DFT results

When Co$_2$PtNi$_2$ (No. 12) is calculated with DFT (PBEsol), the total spin moment is 5.09 μB per formula unit.